Calculated properties

Calculations on ScV2B6 (P6/mmm) with r2SCAN meta-GGA yield an energy above the convex hull of 25 meV atom⁻¹, an atomisation energy per atom of 6.44 eV atom⁻¹, a DOS at EF of 0.24 per eV per atom, a bare electronic specific heat coefficient γ of 5.13 mJ/(mol K²) and a mass per unit volume of 4.60 g cm⁻³. With r2SCAN meta-GGA, we obtain for Cu3FeCr8Se16 (P-4m2) an energy above the convex hull of 1 meV atom⁻¹, an atomisation energy per atom of 3.74 eV atom⁻¹, a DOS at EF of 0.23 per eV per atom, a bare electronic specific heat coefficient γ of 15.4 mJ/(mol K²) and a mass per unit volume of 5.67 g cm⁻³. With r2SCAN meta-GGA, we obtain for MgPt2In (P4/mmm) an energy above the convex hull of 20 meV atom⁻¹, an atomisation energy per atom of 4.62 eV atom⁻¹, a DOS at EF of 0.23 per eV per atom, a bare electronic specific heat coefficient γ of 2.12 mJ/(mol K²), a mass per unit volume of 13.31 g cm⁻³ and a heat of formation with spin-orbit effects included of -0.713 eV atom⁻¹. With r2SCAN meta-GGA, we obtain for CrNi5 (Cmmm) an energy above the convex hull of 28 meV atom⁻¹, an atomisation energy per atom of 4.43 eV atom⁻¹, a DOS at EF of 1.00 per eV per atom, a bare electronic specific heat coefficient γ of 14.10 mJ/(mol K²) and a mass per unit volume of 8.82 g cm⁻³. With r2SCAN meta-GGA, we obtain for CrCo5Al4 (P4/mmm) an energy above the convex hull of 43 meV atom⁻¹, an atomisation energy per atom of 4.54 eV atom⁻¹, a DOS at EF of 0.37 per eV per atom, a bare electronic specific heat coefficient γ of 8.7 mJ/(mol K²) and a mass per unit volume of 6.64 g cm⁻³. Calculations on Ta2ReSeS5 (Cm) with r²SCAN+rVV10 yield an energy above the convex hull of 0.0 meV atom⁻¹, an atomisation energy per atom of 5.79 eV atom⁻¹, a DOS at EF of 0.36 per eV per atom, a bare electronic specific heat coefficient γ of 7.56 mJ/(mol K²), a mass per unit volume of 7.60 g cm⁻³ and a heat of formation with spin-orbit effects included of -1.031 eV atom⁻¹. With r2SCAN meta-GGA, we obtain for Sc4C2O (R-3m) an energy above the convex hull of 24 meV atom⁻¹, an atomisation energy per atom of 6.33 eV atom⁻¹, a DOS at EF of 0.32 per eV per atom, a bare electronic specific heat coefficient γ of 5.25 mJ/(mol K²) and a mass per unit volume of 3.59 g cm⁻³. Calculations on Y3Mg3Au2Ga (P-62m) with r2SCAN meta-GGA yield an energy above the convex hull of 46 meV atom⁻¹, an atomisation energy per atom of 3.67 eV atom⁻¹, a DOS at EF of 0.66 per eV per atom, a bare electronic specific heat coefficient γ of 14.13 mJ/(mol K²), a mass per unit volume of 6.53 g cm⁻³ and a heat of formation with spin-orbit effects included of -0.677 eV atom⁻¹. Calculations on NbCuP2 (Pnma) with r2SCAN meta-GGA yield an energy above the convex hull of 91 meV atom⁻¹, an atomisation energy per atom of 4.81 eV atom⁻¹, a DOS at EF of 0.36 per eV per atom, a bare electronic specific heat coefficient γ of 3.36 mJ/(mol K²) and a mass per unit volume of 6.26 g cm⁻³. With r2SCAN meta-GGA, we obtain for La4Ag3Au (P4/mmm) an energy above the convex hull of 21 meV atom⁻¹, an atomisation energy per atom of 3.88 eV atom⁻¹, a DOS at EF of 0.77 per eV per atom, a bare electronic specific heat coefficient γ of 14.48 mJ/(mol K²), a mass per unit volume of 8.10 g cm⁻³ and a heat of formation with spin-orbit effects included of -0.414 eV atom⁻¹. Calculations on Ta4MoSe10 (R3m) with r²SCAN+rVV10 yield an energy above the convex hull of 11 meV atom⁻¹, an atomisation energy per atom of 5.32 eV atom⁻¹, a DOS at EF of 0.39 per eV per atom, a bare electronic specific heat coefficient γ of 13.8 mJ/(mol K²), a mass per unit volume of 8.12 g cm⁻³ and a heat of formation with spin-orbit effects included of -0.892 eV atom⁻¹. With r2SCAN meta-GGA, we obtain for Li4CdZnSn2 (P-4m2) an energy above the convex hull of 9 meV atom⁻¹, an atomisation energy per atom of 2.28 eV atom⁻¹, a DOS at EF of 0.017 per eV per atom, a bare electronic specific heat coefficient γ of 0.32 mJ/(mol K²), a mass per unit volume of 5.08 g cm⁻³ and a heat of formation with spin-orbit effects included of -0.357 eV atom⁻¹. Calculations on YMnNiC2 (I-4m2) with r2SCAN meta-GGA yield an energy above the convex hull of 255 meV atom⁻¹, an atomisation energy per atom of 5.57 eV atom⁻¹, a DOS at EF of 0.43 per eV per atom, a bare electronic specific heat coefficient γ of 5.00 mJ/(mol K²) and a mass per unit volume of 6.63 g cm⁻³. Calculations on PrOs2Si2 (I4/mmm) with r2SCAN meta-GGA (remark: 4f levels left out) yield an energy above the convex hull of 0.0 meV atom⁻¹, a DOS at EF of 0.46 per eV per atom, a bare electronic specific heat coefficient γ of 5.45 mJ/(mol K²), a mass per unit volume of 10.9 g cm⁻³ and a heat of formation with spin-orbit effects included of -0.743 eV atom⁻¹. With r2SCAN meta-GGA, we obtain for BaAuIn5 (P4/mmm) an energy above the convex hull of 138 meV atom⁻¹, an atomisation energy per atom of 2.84 eV atom⁻¹, a DOS at EF of 0.42 per eV per atom, a bare electronic specific heat coefficient γ of 7.00 mJ/(mol K²), a mass per unit volume of 7.84 g cm⁻³ and a heat of formation with spin-orbit effects included of -0.350 eV atom⁻¹. Calculations on La3Mg4 (I4/mmm) with r2SCAN meta-GGA yield an energy above the convex hull of 82 meV atom⁻¹, an atomisation energy per atom of 2.72 eV atom⁻¹, a DOS at EF of 0.94 per eV per atom, a bare electronic specific heat coefficient γ of 15.54 mJ/(mol K²) and a mass per unit volume of 4.15 g cm⁻³.